DFT results

RbUTiO5 (C2/c) by hybrid DFT (HSE06) → calculated smallest valence-to-conduction band separation at the same k-point 3.82 eV
monoclinic MgZr$_2$ (C2/m) by DFT (r2SCAN) → second-order elastic constant C$_{11}$ 112 GPa, second-order elastic constant C$_{12}$ 43.1 GPa, second-order elastic constant C$_{13}$ 47.7 GPa, second-order elastic constant C$_{22}$ 137 GPa, second-order elastic constant C$_{23}$ 45.5 GPa, second-order elastic constant C$_{33}$ 135 GPa
PrCuSn2 (Cmcm), (131) surface by DFT (r2SCAN) → E$_{ads}$ of H$_2$O (r2SCAN) -0.81 eV, E$_{ads}$ of NH$_3$ (r2SCAN) -0.95 eV, adsorption energy of H$_2$O relative to that of NH$_3$ at the r²SCAN level 0.14 eV
monoclinic Dy(OH)$_2$Cl (P2$_1$/m), 300 K by r²SCAN+rVV10 → phonon thermal conductivity (κ$_{ph}$) 4.9 W/(m K), lattice thermal conductivity without isotope scattering 5.0 W/(m K), lattice thermal conductivity κ$_L$ for 100 nm grains 3.6 W/(m K), thermal diffusivity α (lattice only) 2.1 mm²/s, C$_V$ per unit volume 2.40 MJ/(m³ K)